First-principles data

monoclinic LiTi4N5 (C2/m, monoclinic) was studied in r²SCAN, where its average volume per atom equals 9.3 Å3/atom. Within r2SCAN with HSE06 band edges, F on the O site (F_O) in orthorhombic MgTe2O5 (Pbcn, orthorhombic) (defect on 8d at 0.19, 0.21, 0.18, under the growth conditions where it forms most easily) is found to have a formation energy at the VBM for charge state +1 of -0.47 eV, a formation energy at the VBM for charge state 0 of 1.65 eV and a formation energy at the VBM for charge state -1 of 3.42 eV. orthorhombic Mg3AgZn (Cmcm, orthorhombic) was studied in r²SCAN, where its imaginary dielectric function ε_2 (interband only) at 0.5 eV equals 54, its imaginary dielectric function ε_2 (interband only) at 0.75 eV equals 35, its imaginary dielectric function ε_2 (interband only) at 1 eV equals 49, its imaginary dielectric function ε_2 (interband only) at 1.25 eV equals 39, its imaginary dielectric function ε_2 (interband only) at 1.5 eV equals 43 and its imaginary dielectric function ε_2 (interband only) at 2 eV equals 14. Within r2SCAN+rVV10 and r2SCAN, monoclinic AuIn5Te8 (C2, monoclinic) is found to have a wavenumber ν̃ of the most intense IR line of 139 cm-1, an integrated IR intensity (strongest peak) of 245 km/mol, a total intensity of the IR-active modes of 1810 km/mol and a highest infrared-active longitudinal optical mode frequency of 188 cm-1. Within r²SCAN, tetragonal Ba4Mn2TaSbO11F (I4_1md, tetragonal) is found to have a largest altermagnetic splitting between spin-up and spin-down bands of 0.55 eV, a mean altermagnetic band splitting of 0.112 eV and an energy of the lowest non-altermagnetic order relative to the lowest altermagnetic order of 3.6 meV per magnetic atom. Within r2SCAN+rVV10, monoclinic Ba6BiP2I3 (C2/m, monoclinic) is found to have an energy above the hull (EAH) of 13 meV/atom, an atomization energy per atom of 3.93 eV atom⁻¹, a volumetric mass density of 4.86 g/cm³ and a spin-orbit-corrected formation energy per atom of -1.646 eV atom⁻¹. Within r2SCAN+rVV10, bilayer Fe3S4 is found to have an interlayer shear force constant per unit area of 10.0 GPa/nm and a vdW gap between facing atomic planes of 3.12 Å. Within HSE, orthorhombic CuSnSb (Pmn2_1, orthorhombic) is found to have a computed electronic band gap of 0.00 eV. tetragonal Zr2NbGa (P4/mmm, tetragonal) was studied in r²SCAN, where its ρλ figure of merit along the worst transport axis equals 16.5 ×10⁻¹⁶ Ω m². amorphous Fe71Zr15Co14 was studied in r²SCAN (remark: a learned potential made the glass), where its gravimetric density equals 7.616 g/cm³ and its per-atom formation energy equals 0.042 eV atom⁻¹. Within DSH, KLuO2 (P63/mmc) (at 10 GPa) is found to have a computed smallest valence-to-conduction band gap at the same k-point of 7.618 eV. K2GeO2S (C2/m) was studied in HSE, where its computed smallest direct band-gap energy E_g,dir equals 4.30 eV and its bandgap calculated with spin–orbit coupling (SOC) equals 4.28 eV. Ta2IrPtCu2Al2 (P-4m2) (on the lattice of Zr2IrPtCu2Al2) was studied in r2SCAN+SOC, where its computed electronic band gap equals 0.00 eV. Mg2Pd3P (R-3m) was studied in r²SCAN, where its ratio of absorption cross-section to particle volume for a small sphere suspended in water at wavelengths of 400 to 700 nm equals 20 μm²/μm³ and its ratio of absorption cross-section to particle volume for a small sphere suspended in water at wavelengths of 700 to 1350 nm equals 5.3 μm²/μm³. Within r²SCAN, tetragonal FrTcO4 (I4_1/amd, tetragonal) is found to have an in-plane (ab) hole effective mass of 7.2 mₑ and a m_h* (∥ c) of 8.3 mₑ. monoclinic Ge5F12 (P2_1/c, monoclinic) was studied in r²SCAN, where its m_h* (20° from a) equals 2.8 mₑ, its hole mass 20° off the ab-plane normal equals 4.1 mₑ and its b-axis hole mass m_h,b equals 31 mₑ. Within r2SCAN+rVV10, amorphous Sn57Zn27Mg16 oxide (remark: a learned potential made the glass) is found to have a specific mass of 5.93 g/cm³. Ag3OF2 (C2/m) was studied in r²SCAN, where its average QTAIM charge of Ag equals 0.81 e, its average QTAIM charge of O equals -0.95 e and its average QTAIM charge of F equals -0.74 e. Within r2SCAN with HSE06 band edges, Sc on Zn's site in ZnSc2S4 (Fd-3m) is found to have a (+1/0) defect level above the top of the valence band of 1.55 eV and a (+1/0) defect level below the bottom of the conduction band of 0.02 eV. Free holes in orthorhombic Sr5P4 (Cmce, orthorhombic) was studied in r2SCAN with spin–orbit coupling (remark: The undoped crystal's own electrons and holes change the coefficient by 10 μV/K or more up to 10¹⁸ per cm³ at 900 K, and the second set's often at heavier doping and lower temperature too. Those values hang on the gap, and on giving electrons and holes the same relaxation time. r2SCAN usually makes a gap too narrow. HSE06 gives these bands a gap of 1.49 eV), where its Seebeck coefficient α for a doping density of 1e+18/cm³ at 900 K equals 384 uV/K, its Seebeck coefficient α for a doping density of 1e+19/cm³ at 900 K equals 444 uV/K, its Seebeck coefficient α for a doping density of 1e+20/cm³ at 900 K equals 252 uV/K and its Seebeck coefficient α for a doping density of 1e+21/cm³ at 900 K equals 78 uV/K. orthorhombic Sc3FeSi3 (Pnma, orthorhombic) was studied in r²SCAN, where its enthalpy of formation equals -0.75 eV atom⁻¹. BaPd2S4 (P21/m) (-1.6% biaxial strain in the (001) plane) was studied in r²SCAN, where its longest Pd–neighbour distance in the first coordination sphere equals 2.347 Å and its out-of-plane strain normal to (001) equals 1.903 %. Na on the Ta site (Na_Ta) in orthorhombic NaTa3O8 (Ibam, orthorhombic) (on the 8j site with fractional coordinates 0.24, 0.26, 0) was studied in r2SCAN with HSE06 band edges, where its FWHM at 300 K of the luminescence from electron capture by a centre of charge 0 equals 0.67 eV. Within r2SCAN+rVV10, orthorhombic C3H4BrN3O3Pb (Pna2_1, orthorhombic) is found to have a bulk modulus divided by modulus of rigidity of 2.53, a longitudinal sound velocity v_L of 3.23 km/s, a transverse sound velocity of 1.64 km/s, an average speed of sound of 1.84 km/s, a Debye characteristic temperature of 238 K and a lower limit of lattice thermal conductivity of 0.68 W/(m·K).